DFT results

We ran r²SCAN on La2HfN2Te2 (I4/mmm) and found that its energy above hull is 73 meV/atom, its cohesive energy is 5.87 eV/atom, its density is 7.66 g/cm³ and its formation energy with spin-orbit coupling is -1.818 eV/atom.
When CB electrons in LiNbWO<sub>6</sub> (P-42<sub>1</sub>m) is calculated with HSE06 + SOC, the Seebeck coefficient at 600 K (doping 1e+18 per cm³) is -810 μV/K, the Seebeck coefficient at 600 K (doping 1e+19 per cm³) is -612 μV/K, the Seebeck coefficient at 600 K (doping 1e+20 per cm³) is -414 μV/K and the Seebeck coefficient at 600 K (doping 1e+21 per cm³) is -218 μV/K.
We ran r2SCAN with HSE06 band edges on interstitial Zn in spinel ZnSc<sub>2</sub>O<sub>4</sub> (at the defect's most favorable μ limit) (remark: further charges may be stable) and found that its formation energy with Fermi level at valence band top (charge +2) is -4.31 eV and its formation energy with Fermi level at valence band top (charge 0) is 4.45 eV.
We ran r²SCAN on a 2D slab of CdPb<sub>5</sub>O<sub>6</sub> and found that its mean distance to the nearest neighbour is 2.251 Å, its height between the outermost atoms is 2.484 Å, its lattice constant a is 4.260 Å, its lattice constant b is 11.50 Å and its mean distance from the Pb site to its 4 nearest neighbours is 2.334 Å.
When Ti<sub>4</sub>Zn<sub>3</sub>In (P4/mmm) is calculated with r²SCAN, the mean spins with what they induce (Ti) is 1 μB.
When CB electrons in Ag<sub>2</sub>Al<sub>2</sub>TeS<sub>3</sub> (C2) is calculated with HSE06 + SOC, the highest power factor over relaxation time (300 K) is 1.9 ×10¹⁰ W/(m K² s), the highest power factor over relaxation time (600 K) is 5.3 ×10¹⁰ W/(m K² s) and the highest power factor over relaxation time (900 K) is 9.5 ×10¹⁰ W/(m K² s).
When Rh<sub>4</sub>NiCu (P3m1) is calculated with GGA-PBEsol, the magnetic moment is 0.24 μB per atom.
When RbIn<sub>2</sub>TlSe<sub>4</sub> (P-6m2) is calculated with DFT-LDA (remark: doubtful: it includes the strain energy of another functional's geometry), the formation energy is -0.66 eV per atom.
When TaCo<sub>2</sub>Zn (Fm-3m) is calculated with r²SCAN, the magnetic moment is 0.00 μB per atom.
We ran r²SCAN on Rb<sub>2</sub>K<sub>3</sub>TlF<sub>6</sub> (C2/m) and found that its formation energy is -2.72 eV per atom.
When tetragonal Mo5Si3 (I4/mcm) is calculated with B3LYP, the magnetic moment is 0.00 μB per atom.
When SrCa2MgBr8 (P2/m) is calculated with r2SCAN+rVV10, the electron density of states mass is 0.45 m_e, the effective density of conduction states at 300 K is 7.6e+18 per cm³, the distance to the next conduction band is 0.43 eV, the hole mass is 3.4 m_e, the hole density of states mass is 3.7 m_e and the effective density of valence states at 300 K is 1.8e+20 per cm³.